Compound, Symmetry, System, Method, Result
GaInSc2N4, R3m, +1.6% axial strain in the [0001] direction, PET-OMAD-S (machine-learned potential), "energy relative to the unstrained cell 2.867 meV/atom; uniaxial stress, positive in tension 5.314 GPa"
HgPd5Se, P4/mmm, "(100) face, terminated by a half layer of Pd2Hg, with Pd3Se beneath", r2SCAN, outer atoms move out from slab middle (Pd) -0.20 Å; outer atoms move out from slab middle (Hg) 0.08 Å
PdPO5H, P-1, -, r2SCAN, mean electron mass 2.30 m_e
Rb3KCu4O4, Imm2, -, r²SCAN+D4, mean electron mass 1.04 m_e
Sr2VWO6, C2/m, -, r²SCAN+U, bulk over shear modulus 2.08; longitudinal sound speed 6.45 km/s; transverse sound speed 3.49 km/s; mean sound speed 3.89 km/s; Debye temperature 502 K; minimum lattice thermal conductivity 1.4 W/(m K)
Be2Ni3CoMnSi, P-4m2, -, r2SCAN, energy of formation -0.4 eV/atom
KPb2Cl5, P21/c, -, r2SCAN, bulk modulus 25 GPa
stannite Cu2HgGeTe4, I-42m, (001) surface, RPBE, adsorption energy of H by RPBE 1.12 eV; adsorption energy of CO by RPBE -0.43 eV; adsorption energy of H less that of CO by RPBE 1.55 eV
β-WP2, -, biaxially strained by -2% in the (100) plane, MACE-MPA-0 (machine-learned potential), lowest optical phonon at the zone centre (negative if imaginary) 110.3 cm⁻¹
Mg2CuAg, P4/mmm, -, r2SCAN, mean Bader basin volume (Mg) 6.1 Å³; mean Bader basin volume (Cu) 25.9 Å³; mean Bader basin volume (Ag) 28.4 Å³
Bi2UO6, P-3m1, biaxially strained by +1% in the (0001) plane, PBEsol, static permittivity 42
SnRu, Pm-3m, -, r2SCAN, mean Bader charge (Ru) -0.64 e; mean Bader charge (Sn) 0.64 e